Computed values

[DFT (r2SCAN)] TiFe₄Al (space group F-43m): electric field gradient V_zz at Ti = 0.00 ×10²¹ V/m², electric field gradient V_zz at Fe = -7.80 ×10²¹ V/m², asymmetry parameter of the electric field gradient at Fe = 0.00, electric field gradient V_zz at Al = 0.00 ×10²¹ V/m²
[DFT (r2SCAN)] CsNa(NO3)2 (space group C2/c): mean Bader atomic volume of cesium = 34.9 Å^3, mean Bader atomic volume of sodium = 8.8 Å^3, mean Bader atomic volume of nitrogen = 5.9 Å^3, mean Bader atomic volume of oxygen = 16.9 Å^3
[r²SCAN+U] Ba₇Ca₂Mn₃Cr₂O₂₀ (space group C2/m): hole effective mass along the b axis = 4.9 m_0
[DFT (r2SCAN)] Hf₂InC (space group R-3m): K_0 = 137 GPa